Simulation summary

Within DFT (r2SCAN), B4 Mn1 V1 (space group P6mm, no. 183) (remark: the magnetic order is undecided) is found to have a net magnetic moment per formula unit of 0.77 μB.

Al3 Ba2 Fe1 O8 (space group P3, no. 143) was studied in hybrid DFT (HSE06), where its total magnetic moment equals 5.00 μB/formula unit.

Within hybrid DFT (HSE06), Ge1 O6 Se2 (space group P2₁/c, no. 14) is found to have a total spin moment of 0.00 μB/formula unit.

Within DFT (r2SCAN), orthorhombic ytterbium orthoaluminate is found to have a magnetic moment of 1.0 μB/formula unit.

Mg1 N4 Ti3 (space group R3̄m, no. 166) was studied in DFT (r2SCAN), where its net magnetic moment equals 0.00 μB/formula unit.

Within optB86b-vdW, CrCl₂ (chromium(II) chloride) (space group Pnnm, no. 58) (remark: in its own antiferromagnetic order) is found to have a total magnetic moment of 0.00 μB per formula unit.

Within PBE+U, Mg16Eu2Pt7 (space group Cmmm) (remark: another spin order may be lower) is found to have a total magnetic moment per formula unit of 14.27 μB.

Cu1 Ga1 Pt2 (space group P4/mmm, no. 123) was studied in DFT (PBEsol), where its net moment equals 0.00 μB/formula unit.

Within DFT (PBEsol), Co3 Mo4 Rh8 Ru1 (space group Cm, no. 8) (remark: another spin order may be lower) is found to have a total magnetic moment per formula unit of 1.4 μB.

Nd2Pd2Pb (space group P4/mbm) was studied in DFT (r2SCAN) (remark: 4f moments left out), where its net magnetic moment equals 0.00 μB per formula unit.

InOBr (indium oxybromide) (space group Pmmn, no. 59) was studied in r²SCAN+rVV10, where its net moment equals 0.00 μB/formula unit.

Within r²SCAN+rVV10, CaLa3ON3 (space group R3m) is found to have a net magnetic moment per formula unit of 0.00 μB.

tolbachite (copper(II) chloride) (space group C2/m, no. 12) was studied in DFT-LDA (remark: other calculations of this phase find no net moment), where its net moment equals 0.99 μB per formula unit.

Al3 Bi4 In1 (space group I4̄2m, no. 121) was studied in DFT (r2SCAN), where its magnetic moment per formula unit equals 0.00 μB.

Fe2 La1 O6 Y1 (space group P4/mmm, no. 123) was studied in DFT (PBE) (remark: another spin order may be lower), where its net moment per formula unit equals 5.73 μB.

RbLiCa2I6 (space group P-1) was studied in r²SCAN+rVV10, where its net magnetic moment equals 0.00 μB per formula unit.

B2 Fe1 V2 (space group P4/mbm, no. 127) was studied in DFT (r2SCAN), where its net moment per formula unit equals 0.00 μB.

layered perovskite potassium tetrafluorozincate was studied in DFT (r2SCAN), where its magnetic moment equals 0.00 μB per formula unit.

Br12 Mn3 Na1 Rb4 (space group Im3̄m, no. 229) was studied in r²SCAN+U+rVV10, where its net magnetic moment equals 14.0 μB per formula unit.

Bi1 O6 Ra1 Te1 Tl1 (space group F4̄3m, no. 216) was studied in r²SCAN+rVV10, where its net magnetic moment equals 0.00 μB per formula unit.

Within DFT (r2SCAN), Ag1 F5 Pd2 (space group C2/m, no. 12) is found to have a net magnetic moment of 0.00 μB per formula unit.

Within r²SCAN+rVV10, Ca1 Ga1 Ge1 O6 Y1 (space group I4₁/a, no. 88) is found to have a total magnetic moment of 0.00 μB/formula unit.

Within PBE+U, As2 Li1 Mn1 O7 (space group C2, no. 5) is found to have a total spin moment per formula unit of 0.00 μB.

Within DFT (PBE), Li1 O4 V2 (space group P2/m, no. 10) is found to have a total magnetic moment of 2.99 μB/formula unit.

Within DFT (r2SCAN), Li2NiO3 (space group C2/m) is found to have a net moment of 0.00 μB per formula unit.

Within r²SCANh, Hf1 Na1 S2 (space group R3̄m, no. 166) is found to have a magnetic moment of 0.00 μB/formula unit.

Within DFT (r2SCAN), Cl6 Eu2 Na1 (space group P3̄, no. 147) is found to have a magnetic moment of 13.00 μB per formula unit.

Pd2 Tl1 Zr1 (space group Fm3̄m, no. 225) was studied in DFT (r2SCAN), where its total spin moment equals 0.00 μB per formula unit.

Within DFT (PBE), Lu1 Ni4 Sn1 (space group F4̄3m, no. 216) is found to have a total spin moment of 0.00 μB per formula unit.

CuS (copper(II) sulfide) (space group R3̄m, no. 166) was studied in DFT (r2SCAN), where its net moment equals 0.00 μB/formula unit.

Within r²SCAN+rVV10, Br4 Cd1 Tl2 (space group P2₁, no. 4) is found to have a net magnetic moment of 0.00 μB/formula unit.

Within r²SCAN+rVV10, As3 Sb4 (space group R3̄m, no. 166) is found to have a total spin moment of 0.00 μB/formula unit.